Simulation summary

Formula & Symmetry & Functional & Result \\
\hline
CsUTaO$_6$ & Imma, #74 & DFT-r2SCAN & electric field gradient V$_{zz}$ at Ta -18.2 ×10²¹ V/m²; η$_Q$(Ta) 0.06; modulus of the tantalum nuclear quadrupole coupling e²Qq/h 1396 MHz; highest nuclear quadrupole resonance frequency of tantalum 299 MHz \\
LaNiCuAs$_2$ & I-4m2, #119 & DFT-r2SCAN & electric field gradient V$_{zz}$ at As 9.59 ×10²¹ V/m²; η$_Q$(As) 0.10; modulus of the arsenic nuclear quadrupole coupling e²Qq/h 72.1 MHz; highest nuclear quadrupole resonance frequency of arsenic 36.1 MHz \\
La$_2$In$_3$Bi$_3$ & Pmmm, #47 & r2SCAN+rVV10 & electric field gradient V$_{zz}$ at La -1.40 ×10²¹ V/m²; η$_Q$(La) 0.09; modulus of the lanthanum nuclear quadrupole coupling e²Qq/h 6.96 MHz; highest nuclear quadrupole resonance frequency of lanthanum 1.49 MHz \\
tellurium disulfide (TeS$_2$) & R-3m, #166 & r2SCAN+rVV10 & electric field gradient V$_{zz}$ at Te 1.31 ×10²¹ V/m²; η$_Q$(Te) 0.00; electric field gradient V$_{zz}$ at S -0.31 ×10²¹ V/m²; η$_Q$(S) 0.00; modulus of the sulfur nuclear quadrupole coupling e²Qq/h 0.516 MHz; highest nuclear quadrupole resonance frequency of sulfur 0.258 MHz \\
CsYCdS$_3$ & Cmcm, #63 & r2SCAN+rVV10 & electric field gradient V$_{zz}$ at Cd -8.89 ×10²¹ V/m²; η$_Q$(Cd) 0.10 \\
Ag$_2$HgSiTeS$_3$ & Cm, #8 & r2SCAN+rVV10 & electric field gradient V$_{zz}$ at Ag 6.51 ×10²¹ V/m²; η$_Q$(Ag) 0.85; electric field gradient V$_{zz}$ at Si 1.27 ×10²¹ V/m²; electric field gradient V$_{zz}$ at Te -46.3 ×10²¹ V/m²; η$_Q$(Te) 0.50 \\
LaRhSe$_3$ & Pnma, #62 & DFT-r2SCAN & electric field gradient V$_{zz}$ at La 3.26 ×10²¹ V/m²; η$_Q$(La) 0.85; modulus of the lanthanum nuclear quadrupole coupling e²Qq/h 16.2 MHz; highest nuclear quadrupole resonance frequency of lanthanum 3.21 MHz; electric field gradient V$_{zz}$ at Rh -2.92 ×10²¹ V/m²; η$_Q$(Rh) 0.34 \\
Sn$_6$SeS$_5$ & C2/m, #12 & r2SCAN+rVV10 & electric field gradient V$_{zz}$ at Se -1.18 ×10²¹ V/m²; η$_Q$(Se) 0.69 \\